Calculated properties

MoMn2GeN in P4/mbm; r2SCAN; electric field gradient V$_{zz}$ at N: -2.11 ×10²¹ V/m²; asymmetry parameter of the electric field gradient at N: 0.00; magnitude of the N quadrupole coupling constant: 1.04 MHz; highest nuclear quadrupole resonance frequency of nitrogen: 0.781 MHz
Bi$_3$Ca$_4$ in I-43d; r2SCAN+rVV10; elastic tensor component C$_{11}$: 74.1 GPa; elastic tensor component C$_{12}$: 21.6 GPa; elastic tensor component C$_{44}$: 14.9 GPa
TaB in Cmcm; HSE06+SOC; undoped electrical conductivity over relaxation time at 300 K: 410 ×10¹⁸ per Ω m s; undoped electrical conductivity over relaxation time at 600 K: 410 ×10¹⁸ per Ω m s; undoped electrical conductivity over relaxation time at 900 K: 410 ×10¹⁸ per Ω m s
K3SiTe3 in C2/m, holes; HSE06+SOC; thermopower at 900 K for a doping level of 1e+18 cm⁻³: 672 μV K⁻¹; thermopower at 900 K for a doping level of 1e+19 cm⁻³: 474 μV K⁻¹; thermopower at 900 K for a doping level of 1e+20 cm⁻³: 280 μV K⁻¹; thermopower at 900 K for a doping level of 1e+21 cm⁻³: 108 μV K⁻¹